Computed values

double perovskite Ca2LaNbO6 by r²SCAN => elastic constant C46 3.5 GPa
trigonal NiMn2O8 (P-3) by r2SCAN+U+rVV10 => elastic constant C11 65.2 GPa, elastic constant C12 -2.9 GPa, elastic constant C13 17.7 GPa, elastic constant C33 39.5 GPa, elastic constant C44 22.6 GPa, elastic constant C14 -8.8 GPa
olivine-type LiScSiO4 by r²SCAN => elastic constant C11 208 GPa, elastic constant C12 67.7 GPa, elastic constant C13 60.0 GPa, elastic constant C22 221 GPa, elastic constant C23 56.1 GPa, elastic constant C33 223 GPa
monoclinic MnTiSe4 (C2/m) by r2SCAN+rVV10 => elastic constant C11 35.6 GPa, elastic constant C12 26.6 GPa, elastic constant C13 26.0 GPa, elastic constant C22 110 GPa, elastic constant C23 19.0 GPa, elastic constant C33 87.7 GPa
monoclinic Cu4MnSi2S7 (C2) by r²SCAN => elastic constant C11 130 GPa, elastic constant C12 69.9 GPa, elastic constant C13 53.4 GPa, elastic constant C22 115 GPa, elastic constant C23 70.8 GPa, elastic constant C33 133 GPa
tetragonal BaYTe2F (P4/mmm) by r2SCAN+rVV10 => elastic constant C11 109 GPa, elastic constant C12 25.8 GPa, elastic constant C13 12.4 GPa, elastic constant C33 139 GPa, elastic constant C44 16.2 GPa, elastic constant C66 24.8 GPa
Ti(PO4)F (C2/c) by r²SCAN => elastic constant C11 283 GPa, elastic constant C12 55.5 GPa, elastic constant C13 91.0 GPa, elastic constant C22 66.8 GPa, elastic constant C23 12.0 GPa, elastic constant C33 179 GPa
NiRhPtZn (I-4m2) by r²SCAN => elastic constant C11 299 GPa, elastic constant C12 150 GPa, elastic constant C13 198 GPa, elastic constant C33 232 GPa, elastic constant C44 126 GPa, elastic constant C66 105 GPa
orthorhombic PdPt6Zn5 (Immm) by r²SCAN => elastic constant C11 268 GPa, elastic constant C12 173 GPa, elastic constant C13 173 GPa, elastic constant C22 235 GPa, elastic constant C23 174 GPa, elastic constant C33 267 GPa
Mo2C (Pnnm) by r²SCAN => elastic constant C11 487 GPa, elastic constant C12 237 GPa, elastic constant C13 216 GPa, elastic constant C22 511 GPa, elastic constant C23 175 GPa, elastic constant C33 512 GPa
triclinic Rb3GaF6 (P-1) by r²SCAN => elastic constant C44 7.9 GPa, elastic constant C55 16.3 GPa, elastic constant C66 14.6 GPa, elastic constant C14 1.6 GPa, elastic constant C15 3.4 GPa, elastic constant C16 9.6 GPa
hexagonal Y3Mg3RhIr2 (P-62m) by r²SCAN => elastic constant C11 140 GPa, elastic constant C12 65.0 GPa, elastic constant C13 80.3 GPa, elastic constant C33 130 GPa, elastic constant C44 50.6 GPa